r²SCAN run on LiFeP in P4/nmm, neutral P vacancy, 24-atom cell (remark: doubtful: the cells may be in different spin or electronic states, so their differences needn't come from the stated change) finished: density of states within about 0.4 eV of the Fermi level = 0.396 states/eV per atom